rhombohedral Mn5Co8Ge3 (space group R-3m) by DFT (r2SCAN) => net magnetization 1.44 μB/atom
trigonal AuBSe2 (space group P3m1) by PBE+D3(BJ) => lattice parameter along the a axis 3.061 Å, lattice parameter c 9.374 Å, crystal density 7.983 g/cm3, average nearest-neighbor distance ⟨d_NN⟩ 2.264 Å, d_min(B–first shell) 1.985 Å, longest B–neighbour distance in the first coordination sphere 2.024 Å